{"formula": "SrB2O4", "sg": "Pbcn", "case": "(001) surface", "xc": "r²SCAN+rVV10", "γ_surf [J m-2]": 0.50}
{"formula": "Cs2Hg3F8", "sg": "C2/m", "xc": "r²SCAN shifted to the HSE06 gap", "direct-transition absorption onset at α = 1 × 10⁴ cm⁻¹ [eV]": 4.58, "calculated absorption onset energy minus bandgap [eV]": 0.78, "direct-transition absorption onset at α = 10 × 10⁴ cm⁻¹ [eV]": 5.72, "linear absorption coefficient (direct transitions, 589 nm) [per μm]": 0.00, "ideal solar cell efficiency η (thickness L = 0.5 μm, direct absorption) [%]": 0.0}